Computed values

- rhombohedral ScLaBiFeO6 (R3, rhombohedral): r2SCAN+rVV10 (remark: not the ground state) magnetic moment 5.0 μB per formula unit
- orthorhombic FePtNi2 (Pmmm, orthorhombic): PBEsol (remark: another spin order may be lower) magnetic moment 4.28 μB per formula unit
- cubic K3YCl6 (Fm-3m, cubic): r2SCAN0 magnetic moment 0.00 μB per formula unit
- Ga2TeSe (R3m): r2SCAN+rVV10 magnetic moment 0.00 μB per formula unit
- monoclinic Sc2B3N5 (P2_1/c, monoclinic): r2SCAN magnetic moment 0.00 μB per formula unit
- CoScTe (F-43m): r2SCAN+rVV10 magnetic moment 0.00 μB per formula unit
- monoclinic Mn5Fe5Ga2 (Cm, monoclinic): r2SCAN (remark: the magnetic order is undecided) magnetic moment 6.56 μB per formula unit
- Ta3Pt4C (R-3): r2SCAN magnetic moment 0.00 μB per formula unit